Calculated properties

We ran r2SCAN meta-GGA on Mg₃AuAl₃Ge₂ (space group No. 189) and found that its E above hull is 32 meV/atom, its cohesion energy is 3.32 eV/atom, its DOS at EF is 0.21 per eV per atom, its γ_bare is 4.32 mJ/(mol K²), its mass per unit volume is 5.11 g cm⁻³ and its formation energy E_f calculated with spin–orbit coupling (SOC) is -0.323 eV/atom.
We ran PBEsol+DMFT on BaVCoP2 (space group I-4m2) and found that its Sommerfeld coefficient γ is 21.635 mJ/(mol K²).